Q: What does r2SCAN meta-GGA give for Co2Ni8Ge (C2/m)?
A: The net spin moment is 0.75 Bohr magnetons per atom.

Q: What does r2SCAN meta-GGA give for monoclinic Ti35N36 (titanium nitride) (P2/m)?
A: The net spin moment is 0.00 Bohr magnetons per atom.

Q: What does r2SCAN+U give for tetragonal nickel(II) antimonate (P4_2/mnm)?
A: The net spin moment is 0.00 Bohr magnetons per atom.

Task: estimate the r2SCAN+rVV10 result for CuZnGe3P5 (P1).
Answer: net spin moment 0.00 Bohr magnetons per atom